Co7Ni (Fm-3m) | r2SCAN | conventional cell volume: 344.0 Å³ | number of formula units Z: 4
Co3Ni5Sn4 (P3m1, no. 156) | SevenNet-l3i5 (machine-learned potential) | conventional cell volume: 166.6 Å³ | number of formula units Z: 1
Ti2W (P-3m1, no. 164) | r2SCAN | conventional cell volume (3 atoms): 49.02 Å³ | volume per atom: 16.34 Å³
Ge2AlTaO6 (P4/mmm, no. 123) | revPBE | conventional cell volume: 118.4 Å³ | number of atoms in the cell: 10
MgPt3O8 (R-3m) | rVV10 | conventional cell volume (hexagonal axes): 437.5 Å³ | number of atoms in the cell: 36
HfZn2Si (P4/mmm, no. 123) | AM05 | conventional cell volume (Z = 1): 60.36 Å³
Co3C2 (P-3m1) | r2SCAN | conventional cell volume (40 atoms): 399.6 Å³
C4Cl3CoO4Pb (R3) | r2SCAN+rVV10 | conventional cell volume (hexagonal axes): 766.3 Å³ | number of formula units Z: 3 | volume per atom: 19.65 Å³